Computed values

Al2STe2 (space group Imm2) was studied in PET-OMat-S (machine-learned potential), where its wavenumber of the lowest-lying optical phonon at the Brillouin zone centre (negative if imaginary) equals 73.14 1/cm.
Within hybrid DFT (HSE06), α-lithium oxide is found to have a wavenumber of the lowest-lying optical phonon at the Brillouin zone centre (negative if imaginary) of 452.0 1/cm.
TaNbNi (space group P4/nmm) was studied in SevenNet-l3i5 (machine-learned potential), where its wavenumber of the lowest-lying optical phonon at the Brillouin zone centre (negative if imaginary) equals 58.44 1/cm.
Bi2CaO6 (space group No. 162) (+1% (0001) biaxial strain) was studied in DFT (PBEsol), where its wavenumber of the lowest-lying optical phonon at the Brillouin zone centre (negative if imaginary) equals 72.43 1/cm.
Within MACE-MPA-0 (machine-learned potential), NiMgO2 (space group No. 141) (remark: not the ground state) is found to have a wavenumber of the lowest-lying optical phonon at the Brillouin zone centre (negative if imaginary) of 172.1 1/cm.
Hf2VSi2Ge (space group Cmmm) (on the lattice of Ti2VSi2Ge) was studied in DFT (r2SCAN), where its wavenumber of the lowest-lying optical phonon at the Brillouin zone centre (negative if imaginary) equals 53.60 1/cm.
Within DFT (PBEsol), ordered Ga0.4Al0.6As (space group No. 160) (P = 4 GPa) is found to have a wavenumber of the lowest-lying optical phonon at the Brillouin zone centre (negative if imaginary) of 45.02 1/cm, a one-third of the trace of the high-frequency dielectric tensor of 10.58 and an isotropically averaged refractive index n(λ → ∞) of 3.252.
AgYTe2 (space group No. 10) was studied in DFT (r2SCAN), where its wavenumber of the lowest-lying optical phonon at the Brillouin zone centre (negative if imaginary) equals 35.88 1/cm.
As4Te3 (space group No. 166) (P = 1.5 GPa) was studied in r²SCAN+D3(BJ), where its wavenumber of the lowest-lying optical phonon at the Brillouin zone centre (negative if imaginary) equals 40.83 1/cm.
AgYO2 (space group No. 166) was studied in SevenNet-l3i5 (machine-learned potential), where its wavenumber of the lowest-lying optical phonon at the Brillouin zone centre (negative if imaginary) equals 86.40 1/cm.
Within r²SCAN+D3(BJ), cinnabar-type mercury selenide (+3% (11-20) biaxial strain) is found to have a wavenumber of the lowest-lying optical phonon at the Brillouin zone centre (negative if imaginary) of 28.64 1/cm.
MnTaBa2O6 (space group No. 225) was studied in DFT (r2SCAN) (remark: not the ground state), where its wavenumber of the lowest-lying optical phonon at the Brillouin zone centre (negative if imaginary) equals 127.4 1/cm.
Within r²SCAN+rVV10, TaSnPtS6 (space group Cm) is found to have a wavenumber of the lowest-lying optical phonon at the Brillouin zone centre (negative if imaginary) of 35.36 1/cm.
Within SevenNet-0+D3(BJ) (machine-learned potential), AuNaF6 (space group No. 148) is found to have a wavenumber of the lowest-lying optical phonon at the Brillouin zone centre (negative if imaginary) of -78.60 1/cm.
ordered AlP0.25As0.75 (space group No. 38) was studied in PET-OMat-S (machine-learned potential), where its wavenumber of the lowest-lying optical phonon at the Brillouin zone centre (negative if imaginary) equals 71.22 1/cm, its mean phonon thermal conductivity κph at a temperature of 300 K equals 47.96 W/mK and its Tr(κL)/3 at 300 K with zero isotopic mass variance equals 47.96 W/mK.
AuTa (space group No. 67) (P = 5 GPa) was studied in DFT (r2SCAN), where its wavenumber of the lowest-lying optical phonon at the Brillouin zone centre (negative if imaginary) equals 45.43 1/cm.
AgBaSi6 (space group No. 123) was studied in DFT (PBEsol), where its wavenumber of the lowest-lying optical phonon at the Brillouin zone centre (negative if imaginary) equals 54.85 1/cm.
Within r²SCAN+rVV10, tritin tetroxide (space group No. 14) (under uniaxial strain of +2% in the [001] direction, other dimensions fixed) is found to have a wavenumber of the lowest-lying optical phonon at the Brillouin zone centre (negative if imaginary) of 76.24 1/cm.
HgSn2Pb2S5 (space group No. 8) (+1.5% (010) biaxial strain) was studied in DFT (r2SCAN), where its wavenumber of the lowest-lying optical phonon at the Brillouin zone centre (negative if imaginary) equals 23.92 1/cm.
Within optPBE-vdW, cubic calcium metasilicate perovskite (space group No. 221) is found to have a wavenumber of the lowest-lying optical phonon at the Brillouin zone centre (negative if imaginary) of 221.4 1/cm.
ordered Sn0.2Si0.4Ge0.4 (space group No. 8) (P = 1 GPa) was studied in hybrid DFT (HSE06), where its wavenumber of the lowest-lying optical phonon at the Brillouin zone centre (negative if imaginary) equals 62.47 1/cm.
Ga2InN2As (space group No. 44) (-0.75% (001) biaxial strain) was studied in DFT (r2SCAN), where its wavenumber of the lowest-lying optical phonon at the Brillouin zone centre (negative if imaginary) equals 68.21 1/cm.
SnCu2Te3 (space group No. 44) (ε_biax = +1.6% in the (001) plane, all other strains zero) was studied in DFT (r2SCAN), where its wavenumber of the lowest-lying optical phonon at the Brillouin zone centre (negative if imaginary) equals 49.28 1/cm.
AgPdO2 (space group No. 47) (ε_biax = +2% in the (001) plane, all other strains zero) was studied in BEEF-vdW, where its wavenumber of the lowest-lying optical phonon at the Brillouin zone centre (negative if imaginary) equals 103.3 1/cm.
AlGa2P2Sb (space group No. 119) (P = 4.5 GPa) was studied in DFT (PBEsol), where its wavenumber of the lowest-lying optical phonon at the Brillouin zone centre (negative if imaginary) equals 56.20 1/cm, its mean phonon thermal conductivity κph at a temperature of 300 K equals 18.00 W/mK, its κL (⊥ c, 300 K) equals 21.10 W/mK and its Tr(κL)/3 at 300 K with zero isotopic mass variance equals 18.27 W/mK.
Within DFT (r2SCAN), ordered Mg0.5Cd0.5Te (space group No. 160) is found to have a wavenumber of the lowest-lying optical phonon at the Brillouin zone centre (negative if imaginary) of 33.19 1/cm, a mean phonon thermal conductivity κph at a temperature of 300 K of 6.491 W/mK, a κL (⊥ c, 300 K) of 6.877 W/mK, a c-axis component of the lattice thermal conductivity tensor at 300 K of 5.720 W/mK and a Tr(κL)/3 at 300 K with zero isotopic mass variance of 6.664 W/mK.
RuNbZrC (space group No. 187) was studied in DFT (PBEsol), where its wavenumber of the lowest-lying optical phonon at the Brillouin zone centre (negative if imaginary) equals 48.46 1/cm.
TiTlCsF6 (space group No. 149) (at the lattice parameters of CsTlZrF6) was studied in DFT (PBEsol), where its wavenumber of the lowest-lying optical phonon at the Brillouin zone centre (negative if imaginary) equals 17.15 1/cm, its one-third of the trace of the high-frequency dielectric tensor equals 2.263, its isotropically averaged refractive index n(λ → ∞) equals 1.504 and its ne − no equals -0.117.
Co3FeCa2Si2P2 (space group No. 5) (+1.2% (001) biaxial strain) was studied in DFT (PBEsol), where its wavenumber of the lowest-lying optical phonon at the Brillouin zone centre (negative if imaginary) equals 164.6 1/cm.
Hf3MgN4 (space group No. 221) (+3.6% [001]/[110] shear strain) was studied in DFT (PBEsol), where its wavenumber of the lowest-lying optical phonon at the Brillouin zone centre (negative if imaginary) equals 137.0 1/cm.
Within DFT (PBEsol), IrPt2Al2 (space group P-3m1) (at 10 GPa) is found to have a wavenumber of the lowest-lying optical phonon at the Brillouin zone centre (negative if imaginary) of 132.7 1/cm.
ZrHf2Sc9 (space group No. 71) was studied in SevenNet-0 (machine-learned potential), where its wavenumber of the lowest-lying optical phonon at the Brillouin zone centre (negative if imaginary) equals 49.81 1/cm.